| Compound | Symmetry | System | Functional | Remark | Result |
|---|---|---|---|---|---|
| AgO8P2Pd2 | Fddd | at a temperature of 600 K | r2SCAN meta-GGA | - | phononic part of the thermal conductivity for heat flow along the crystallographic a axis 3.6 W/(m·K); phonon thermal conductivity along b 1.9 W/(m·K); LTC along the c-axis 2.6 W/(m·K) |
| Cl6CsFe2Li | P1 | - | r²SCAN+U+rVV10 | - | convex hull distance ΔE_hull 92 meV/atom; crystal density 2.75 g/cm³ |
| CdMg2S3 | Fdd2 | V_S defect, 16b (0.01 0.08 0.88), allowed μi giving the lowest defect E_form | r²SCAN with HSE06 band edges | further charges may be stable | defect formation energy at the valence band maximum (q = +2) -1.64 eV; defect formation energy at the valence band maximum (q = +1) 0.44 eV; defect formation energy at the valence band maximum (q = 0) 1.86 eV |
| MnSn4Te5 | I4 | - | r²SCAN+rVV10 | - | bulk modulus divided by modulus of rigidity 1.58; P-wave velocity VP 3.49 km s⁻¹; vt 2.05 km s⁻¹; average elastic wave velocity vm 2.27 km s⁻¹; Debye temp. 217 K; κph,min 0.43 W/(m·K) |